Simulation summary

crystal	space group	theory	Y-projected ⟨ωph⟩ [cm⁻¹]	Cu-projected ⟨ωph⟩ [cm⁻¹]	Te-projected ⟨ωph⟩ [cm⁻¹]	S-projected ⟨ωph⟩ [cm⁻¹]	O-projected ⟨ωph⟩ [cm⁻¹]
CuO14S2Te2Y2	#2	DFT-r2SCAN	177	206	185	684	476